| formula | symmetry | method | remark | result |
|---|---|---|---|---|
| AgCaSn2 | Cmcm | r²SCAN | elastically unstable | elastic constant (C44) -7.6 GPa; elastic constant (C55) 35.8 GPa; elastic constant (C66) 17.2 GPa |
| LaNiPtY | Amm2 | r²SCAN | - | elastic constant (C11) 108 GPa; elastic constant (C12) 71.5 GPa; elastic constant (C13) 78.3 GPa; elastic constant (C22) 105 GPa; elastic constant (C23) 59.6 GPa; elastic constant (C33) 113 GPa |
| SrFeF4 | C2/c | r2SCAN+U | - | elastic constant (C46) -2.0 GPa |
| Tl4Ta2S11 | P-1 | r2SCAN+rVV10 | - | elastic constant (C11) 26.9 GPa; elastic constant (C12) 18.5 GPa; elastic constant (C13) 20.9 GPa; elastic constant (C22) 35.5 GPa; elastic constant (C23) 17.3 GPa; elastic constant (C33) 37.0 GPa |